First-principles data

| crystal | space group | functional | D(E<sub>F</sub>) [per eV per atom] |
|---|---|---|---|
| Ce2Fe2O3S2 | I4/mmm | r²SCAN | 0.67 |
| Cr1 Fe1 Ru2 | Amm2, no. 38 | r²SCAN | 0.94 |
| Y4NiRh3 | Pmmm | r²SCAN | 0.54 |
| Au5 Mg2 Rh1 | Pbam, no. 55 | r²SCAN | 0.21 |
| DyAl2 | Fd-3m | r²SCAN | 0.69 |
| La2Ni4CuAs3 | P-4m2 | r²SCAN | 0.48 |
| YIr2Ge4 | Pnma | r²SCAN | 0.27 |
| Au1 Ge1 Sb1 | C2, no. 5 | r2SCAN+rVV10 | 0.031 |
| As1 O6 Pd2 | P4<sub>2</sub>/mnm, no. 136 | r²SCAN | 0.18 |
| Ni8 Pd1 | I4/mmm, no. 139 | r²SCAN | 1.18 |
| As4 Rh6 Sc1 | P-6m2, no. 187 | r²SCAN | 0.50 |
| Co2 Sc2 Sn1 | Immm, no. 71 | r²SCAN | 0.47 |